r2SCAN+U run on V3Ti20O48 (Cm, no. 8) finished: unit cell volume = 1498 Å³, number of formula units Z = 2
r²SCAN run on TiFeNi2 (I4/mmm) (remark: doubtful) finished: conventional cell volume = 95.15 Å³, number of atoms in the cell = 8
PBE+D3(BJ) run on hexagonal CdSe finished: volume of the unit cell = 116.6 Å³, number of atoms in the cell = 4
PBEsol run on Ti5VGa2 (P-4m2) finished: unit cell volume (Z = 1) = 121.8 Å³
HISS run on Hf3PO (Cmcm, no. 63) finished: unit cell volume (20 atoms) = 305.5 Å³, volume per atom = 15.27 Å³
HSE06 run on Au3Na2KSbAs (R3m, no. 160) finished: unit cell volume (hexagonal axes) = 621.1 Å³, number of atoms in the cell = 24
PBEsol run on TiMo2SnSe8 (C2/m) finished: cell volume (Z = 2) = 534.5 Å³
r²SCAN run on Ni12TaGe3 (P4/mmm, no. 123) finished: cell volume (16 atoms) = 180.5 Å³, volume per atom = 11.28 Å³
r2SCAN+U run on AuMnF3 (P4mm, no. 99) finished: volume of the unit cell (80 atoms) = 1216 Å³
r²SCAN run on Al4NiMg (Pmma, no. 51) finished: volume of the conventional unit cell = 193.7 Å³, number of formula units Z = 2
HSE06 run on Cu8Mo3O20S (Pm, no. 6) finished: unit cell volume (Z = 1) = 428.8 Å³
r²SCAN run on Ga2Sc3Y (Pmc21, no. 26) finished: unit cell volume (12 atoms) = 272.8 Å³, volume per atom = 22.73 Å³